{"formula": "LuPO₄(100) with a Mo₂GaC(101̄0) overlayer", "xc": "r²SCAN+rVV10", "remark": "this method failed a lab check: work of separation", "work per unit area to separate the interface into two free surfaces [J m-2]": 0.49}